Computed values

Calculations on B4 MgS with DFT-r2SCAN yield an electron Frohlich coupling of 0.911, an electron polaron binding of 49 meV, an electron polaron mass of 0.33 m_e, a hole Frohlich coupling of 2.02, a hole polaron binding of 112 meV and a hole polaron mass of 2.2 m_e.
Calculations on Ca4Bi2O9 (space group P-3c1, No. 165) with DFT-r2SCAN yield an electron Frohlich coupling of 1.66, an electron polaron binding of 107 meV, an electron polaron mass of 0.70 m_e and a mean longitudinal polar phonon of 63 meV.
With DFT-r2SCAN, we obtain for Sr7Zr(BO3)6 (space group R-3, No. 148) an electron Frohlich coupling of 5.11, an electron polaron binding of 301 meV, a hole Frohlich coupling of 12.4 and a mean longitudinal polar phonon of 54 meV.
With DFT-r2SCAN, we obtain for alpha-BiB3O6 an electron Frohlich coupling of 2.61, an electron polaron binding of 179 meV, an electron polaron mass of 1.5 m_e, a hole Frohlich coupling of 4.75, a hole polaron binding of 338 meV and a mean longitudinal polar phonon of 66 meV.